DFT results

Calculations on TiPd3Zn2 (P4/mmm) with PBEsol+DMFT yield an electronic heat capacity coefficient γ of 11.628 mJ/(mol K²).

With PBEsol+DMFT, we obtain for TiCrP (P-62m) an electronic heat capacity coefficient γ of 5.043 mJ/(mol K²).

Calculations on PdAuCu2 (R3m) with PBEsol+DMFT yield an electronic heat capacity coefficient γ of 2.964 mJ/(mol K²).

Calculations on Na2CuSnCl6 (R3) (at 1 GPa) with PBEsol+DMFT yield an electronic heat capacity coefficient γ of 7.46 mJ/(mol K²).